{"compound": "non-crystalline HfLaOxNy (Hf:La = 62:38, O:N = 53:47)", "method": "r²SCAN+rVV10", "remark": "a learned potential made the glass", "κ_min (Cahill-Pohl, 300 K) [W m⁻¹ K⁻¹]": 0.73, "Cahill–Pohl κ_min in the high-temperature limit [W m⁻¹ K⁻¹]": 0.79, "vL [km/s]": 4.32, "transverse elastic wave velocity [km/s]": 2.19}
{"compound": "amorphous GeSe2", "method": "r²SCAN+rVV10", "remark": "a learned potential made the glass; its conductivities tend to be high", "κ_min (Cahill-Pohl, 300 K) [W m⁻¹ K⁻¹]": 0.26, "Cahill–Pohl κ_min in the high-temperature limit [W m⁻¹ K⁻¹]": 0.26, "vL [km/s]": 2.22, "transverse elastic wave velocity [km/s]": 1.22}
{"compound": "non-crystalline HfAlOxNy (Hf:Al = 53:47, O:N = 80:20)", "method": "r²SCAN+rVV10", "remark": "a learned potential made the glass", "κ_min (Cahill-Pohl, 300 K) [W m⁻¹ K⁻¹]": 1.1, "Cahill–Pohl κ_min in the high-temperature limit [W m⁻¹ K⁻¹]": 1.2, "vL [km/s]": 5.55, "transverse elastic wave velocity [km/s]": 2.94}
{"compound": "amorphous Ti62Pb38 oxide", "method": "r²SCAN+rVV10", "remark": "a learned potential made the glass", "κ_min (Cahill-Pohl, 300 K) [W m⁻¹ K⁻¹]": 0.70, "Cahill–Pohl κ_min in the high-temperature limit [W m⁻¹ K⁻¹]": 0.75, "vL [km/s]": 3.91, "transverse elastic wave velocity [km/s]": 2.02}
{"compound": "non-crystalline Bi0.66Pb0.34O1.33", "method": "r²SCAN+rVV10", "remark": "a learned potential made the glass; the cells have voids", "κ_min (Cahill-Pohl, 300 K) [W m⁻¹ K⁻¹]": 0.34, "Cahill–Pohl κ_min in the high-temperature limit [W m⁻¹ K⁻¹]": 0.35, "vL [km/s]": 2.21, "transverse elastic wave velocity [km/s]": 1.20}
{"compound": "non-crystalline Sn0.78Al0.22O1.89", "method": "r²SCAN+rVV10", "remark": "a learned potential made the glass", "κ_min (Cahill-Pohl, 300 K) [W m⁻¹ K⁻¹]": 1.0, "Cahill–Pohl κ_min in the high-temperature limit [W m⁻¹ K⁻¹]": 1.2, "vL [km/s]": 5.48, "transverse elastic wave velocity [km/s]": 2.84}
{"compound": "non-crystalline Ge0.23P0.07Se0.39S0.31", "method": "r²SCAN+rVV10", "remark": "a learned potential made the glass; its conductivities tend to be high", "κ_min (Cahill-Pohl, 300 K) [W m⁻¹ K⁻¹]": 0.28, "Cahill–Pohl κ_min in the high-temperature limit [W m⁻¹ K⁻¹]": 0.28, "vL [km/s]": 2.29, "transverse elastic wave velocity [km/s]": 1.24}
{"compound": "glassy Hf0.65Zr0.19Y0.11Ti0.05O1.94", "method": "r²SCAN+rVV10", "remark": "a learned potential made the glass", "κ_min (Cahill-Pohl, 300 K) [W m⁻¹ K⁻¹]": 0.94, "Cahill–Pohl κ_min in the high-temperature limit [W m⁻¹ K⁻¹]": 1.1, "vL [km/s]": 4.97, "transverse elastic wave velocity [km/s]": 2.59}
{"compound": "non-crystalline Sb0.15Te0.56Se0.09S0.2", "method": "r²SCAN+rVV10", "remark": "a learned potential made the glass; its conductivities tend to be high", "κ_min (Cahill-Pohl, 300 K) [W m⁻¹ K⁻¹]": 0.25, "Cahill–Pohl κ_min in the high-temperature limit [W m⁻¹ K⁻¹]": 0.25, "vL [km/s]": 2.22, "transverse elastic wave velocity [km/s]": 1.20}
{"compound": "non-crystalline Ta0.73Al0.27O2.23", "method": "r²SCAN+rVV10", "remark": "a learned potential made the glass", "κ_min (Cahill-Pohl, 300 K) [W m⁻¹ K⁻¹]": 0.81, "Cahill–Pohl κ_min in the high-temperature limit [W m⁻¹ K⁻¹]": 0.88, "vL [km/s]": 4.23, "transverse elastic wave velocity [km/s]": 2.32}
{"compound": "non-crystalline HfAlOxNy (Hf:Al = 65:35, O:N = 50:50)", "method": "r²SCAN+rVV10", "remark": "a learned potential made the glass", "κ_min (Cahill-Pohl, 300 K) [W m⁻¹ K⁻¹]": 1.0, "Cahill–Pohl κ_min in the high-temperature limit [W m⁻¹ K⁻¹]": 1.2, "vL [km/s]": 5.39, "transverse elastic wave velocity [km/s]": 2.86}
{"compound": "amorphous Ge30P10Se42Te18", "method": "r²SCAN+rVV10", "remark": "a learned potential made the glass; its conductivities tend to be high", "κ_min (Cahill-Pohl, 300 K) [W m⁻¹ K⁻¹]": 0.31, "Cahill–Pohl κ_min in the high-temperature limit [W m⁻¹ K⁻¹]": 0.31, "vL [km/s]": 2.55, "transverse elastic wave velocity [km/s]": 1.42}
{"compound": "amorphous Al54Hf46 oxynitride with 17% N", "method": "r²SCAN+rVV10", "remark": "a learned potential made the glass", "κ_min (Cahill-Pohl, 300 K) [W m⁻¹ K⁻¹]": 1.1, "Cahill–Pohl κ_min in the high-temperature limit [W m⁻¹ K⁻¹]": 1.3, "vL [km/s]": 5.60, "transverse elastic wave velocity [km/s]": 3.09}
{"compound": "non-crystalline Sn0.62In0.38O1.81", "method": "r²SCAN+rVV10", "remark": "a learned potential made the glass", "κ_min (Cahill-Pohl, 300 K) [W m⁻¹ K⁻¹]": 0.93, "Cahill–Pohl κ_min in the high-temperature limit [W m⁻¹ K⁻¹]": 1.0, "vL [km/s]": 5.08, "transverse elastic wave velocity [km/s]": 2.58}
{"compound": "non-crystalline Al0.7Zr0.12Ba0.11Si0.07O1.54", "method": "r²SCAN+rVV10", "remark": "a learned potential made the glass", "κ_min (Cahill-Pohl, 300 K) [W m⁻¹ K⁻¹]": 1.1, "Cahill–Pohl κ_min in the high-temperature limit [W m⁻¹ K⁻¹]": 1.4, "vL [km/s]": 6.39, "transverse elastic wave velocity [km/s]": 3.46}
{"compound": "non-crystalline Sn0.57Zn0.27Mg0.16O1.57", "method": "r²SCAN+rVV10", "remark": "a learned potential made the glass", "κ_min (Cahill-Pohl, 300 K) [W m⁻¹ K⁻¹]": 0.99, "Cahill–Pohl κ_min in the high-temperature limit [W m⁻¹ K⁻¹]": 1.1, "vL [km/s]": 5.24, "transverse elastic wave velocity [km/s]": 2.76}